DFT results

1. Tl3Pu3SnS8 (R-3m): r2SCAN+rVV10 energy above hull (E$_{hull}$) 47 meV atom⁻¹, cohesive energy 4.37 eV/atom, N(E$_{F}$) 0.45 per eV per atom, band value of the electronic specific heat coefficient 15.9 mJ/(mol K²), ρ 6.83 g cm⁻³, formation energy E$_{f}$ calculated with spin–orbit coupling (SOC) -1.244 eV/atom
2. NiSr$_{2}$ (#12): r2SCAN+rVV10 energy above hull (E$_{hull}$) 34 meV atom⁻¹, cohesive energy 2.91 eV/atom, N(E$_{F}$) 0.57 per eV per atom, band value of the electronic specific heat coefficient 4.02 mJ/(mol K²), ρ 3.54 g cm⁻³